Calculated properties

[r2SCAN+rVV10] rhombohedral Hf3ZrS8 (R-3m, rhombohedral): max. phonon frequency = 341 cm^-1, centroid of the phonon DOS = 214 cm^-1, T_D derived from the average phonon frequency = 411 K, max. phononic bandgap width = 0 cm^-1, vibrational energy at 0 K = 39.9 meV atom⁻¹, mass-specific isochoric heat capacity at 298 K = 0.306 J/(g K)
[DFT-r2SCAN] Hf2Pd2In (P4/mbm): density of states at the Fermi energy including spin-orbit interaction = 0.47 per eV per atom
[MS1] tetragonal Y2HgAl (P4/mmm, tetragonal): enthalpy of formation = -0.58 eV atom⁻¹
[DFT-r2SCAN] tetragonal TiTa2Mo5 (I4/mmm, tetragonal), -0.8% [110] uniaxial strain: lattice parameter along the a axis = 6.364 Å, c lattice constant = 6.386 Å, crystal density = 11.42 g/cm^3, average nearest-neighbour interatomic distance = 2.747 Å, shortest Mo–neighbor distance in the first coordination shell = 2.747 Å, distance from Mo to its farthest first-shell neighbor = 2.771 Å
[DFT-r2SCAN] YAgW2O8 (P2/c), at 300 K: phonon frequency at 50% of cumulative κ_lat (grain size 100 nm) = 92 cm^-1, phonon frequency at 90% of cumulative κ_lat (grain size 100 nm) = 692 cm^-1
[DFT-r2SCAN] rhombohedral HfTiC2 (R-3m, rhombohedral), dilute-limit Lu incorporation: solution energy of Lu = -0.62 eV, Lu dissolution enthalpy under solute-saturated conditions = 0.40 eV, volume change per Lu solute atom = 2.6 Å3
[r2SCAN+U+rVV10] K2AgMnBr6 (P21/c): worst-axis ρ_0λ = 109 ×10⁻¹⁶ Ω m², current spin polarization = 100 %
[DFT-r2SCAN] triclinic Ti2Ta4Nb5 (010) (P-1, triclinic): vacuum work function = 4.14 eV
[r2SCAN+rVV10] monoclinic C10H8N6 (P21/c, monoclinic): valence-band separation E_v1 − E_v2 = 0.03 eV
[DFT-r2SCAN] monoclinic Ca3NbO6 (P21/c, monoclinic): elastic constant C44 = 60.9 GPa, elastic constant C55 = 47.5 GPa, elastic constant C66 = 56.2 GPa, elastic constant C15 = 5.2 GPa, elastic constant C25 = -12.2 GPa, elastic constant C35 = 10.3 GPa
[r2SCAN+rVV10] P42/mnm RuO2(110) on top of Pm-3m TmMg(110): interface separation energy = 5.82 J/m2, d_min (film–substrate) = 1.99 Å, contact potential V_c = 1.66 eV
[r2SCAN+rVV10] Rb3PuCl6 (P21/c): Pu atomic magnetic moment μ(Pu) = 4.70 μB
[DFT-r2SCAN] monoclinic Zr7Bi4 (C2/m, monoclinic): density of states at the Fermi energy including spin-orbit interaction = 0.57 per eV per atom
[r2SCAN+rVV10] monoclinic KTl3Ce2Se6 (C2/m, monoclinic): electric field gradient V_zz at K = 1.83 ×10²¹ V/m², η_Q(K) = 0.69, abs(C_Q) for K = 2.67 MHz, maximum potassium nuclear quadrupole resonance (NQR) frequency = 1.44 MHz
[r2SCAN+rVV10] rhombohedral K4Np3VS8 (R-3m, rhombohedral): mean Bader charge on potassium atoms = 0.80 e, mean Bader charge on neptunium atoms = 1.92 e, mean Bader charge on vanadium atoms = 1.36 e, mean Bader charge on sulfur atoms = -1.29 e
[r2SCAN+rVV10 with HSE06 band edges] F-43m AlP(110)/I-42d ZnGeAs2(110) junction: VBM of the film relative to the substrate = -1.35 eV, CBM of the film relative to the substrate = -0.108 eV